Computed values

According to HSE06, MnGa2Br6Cl2 (space group C2/m) has a calculated least direct gap of 4.23 eV.
According to HSE06, Rb3SrCd2F9 (space group P-3m1, #164) has a calculated least direct gap of 6.17 eV and a calculated band gap with spin-orbit coupling of 6.16 eV.
At the HSE06 level, ordered Ge0.25Si0.75C (space group I-42m, #121) shows a calculated least direct gap of 2.39 eV and a density of 3.99 g/cm³.
According to HSE06, BaPtTaO6 (space group P312, #149) has a calculated least direct gap of 0.99 eV.
At the r2SCANh level, ZnAl2SnN4 (space group I-4) shows a calculated least direct gap of 2.97 eV, a density of 5.20 g/cm³ and an energy above competing phases of 15 meV/atom.
According to HSE06, SrAc2H8 (space group Immm, #71) has a calculated least direct gap of 3.54 eV, a calculated band gap with spin-orbit coupling of 2.41 eV and a calculated least direct gap with spin-orbit coupling of 3.52 eV.
At the r2SCAN+rVV10 level, CsRb2SbI6 (space group R3) shows a calculated least direct gap of 2.94 eV and a calculated band gap with spin-orbit coupling of 2.58 eV.
At the HSE06 level, FeSc2PuO8 (space group Cmmm) shows a calculated least direct gap of 2.56 eV.